DFT results

Compound  Symmetry  Method  Hill-averaged Young's modulus [GPa]  VRH Poisson's ratio  Polycrystalline longitudinal elastic wave velocity vl [km/s]  Polycrystalline transverse sound velocity [km/s]  θD from the mean sound velocity [K]
VMnIrCo  #47  DFT-PBEsol  375.4  0.262  6.083  3.455  501.0